Computed values

[r2SCAN + spin-orbit coupling] Zn2Ge3O8 in C2/m, holes: Seebeck coefficient α for a doping density of 1e+18/cm³ at 300 K = 657 μV K⁻¹, Seebeck coefficient α for a doping density of 1e+19/cm³ at 300 K = 459 μV K⁻¹, Seebeck coefficient α for a doping density of 1e+20/cm³ at 300 K = 263 μV K⁻¹, Seebeck coefficient α for a doping density of 1e+21/cm³ at 300 K = 87 μV K⁻¹